Al$_4$Y$_3$SbSe$_{12}$ (space group Pm, #6) by r²SCAN+rVV10 => volume of the conventional unit cell (Z = 1) 553.6 Å³, volume per atom 27.68 Å³
ZnCuAsCl (space group Cm, #8) by PBE+D3(BJ) => volume of the conventional unit cell 161.9 Å³, number of formula units Z 2
BeK$_4$P$_2$ (space group R$\bar{3}$m, #166) by DFT-r2SCAN => volume of the conventional unit cell (hexagonal axes, Z = 3) 675.6 Å³, volume per atom 32.17 Å³
La$_2$Mg$_5$Ca (space group I4/mmm, #139) by DFT-r2SCAN => volume of the conventional unit cell (16 atoms) 461.6 Å³, volume per atom 28.85 Å³